Calculated properties

Formula; Space group; System; Functional; Seebeck coefficient at 300 K (doping 1e+18 per cm³) [μV/K]; Seebeck coefficient at 300 K (doping 1e+19 per cm³) [μV/K]; Seebeck coefficient at 300 K (doping 1e+20 per cm³) [μV/K]; Seebeck coefficient at 300 K (doping 1e+21 per cm³) [μV/K]
O4 Sc1 Ta1; Pnc2, no. 30; holes; HSE06 + spin-orbit coupling; 749; 551; 356; 176
Na2 O12 P4 Sr1; P4/nbm, no. 125; holes; r²SCAN + spin-orbit coupling; 589; 391; 201; 53
α-Bi₂Mo₃O₁₂; -; holes; hybrid DFT (HSE06); 604; 406; 214; 62
CsCl-type IrAl; -; electrons; HSE06 + spin-orbit coupling; -3; -3; -3; -3